Task: estimate the linear response in PBEsol result for tetragonal Li2Ag7Ga3 (No. 139).
Answer: electron-phonon mass enhancement parameter λ 0.49

Q: What does linear response in r2SCAN give for TiGaGe (Cmcm)?
A: The electron-phonon mass enhancement parameter λ is 0.41.